{"formula": "amorphous SiCN:H (43 at.% Si, 21 at.% C, 27 at.% N and 9 at.% H, 2.811 g/cc)", "xc": "r²SCAN+rVV10", "remark": "a learned potential made the glass", "harmonic heat capacity (500 K) [J/(g K)]": 1.03, "harmonic heat capacity (600 K) [J/(g K)]": 1.10}